| Crystal | Space group | Method | Remark | ω<sub>max</sub>(Γ) [cm-1] |
|---|---|---|---|---|
| In<sub>3</sub>PtLa<sub>4</sub> | Pmm2, No. 25 | PBEsol | without LO-TO splitting | 153 |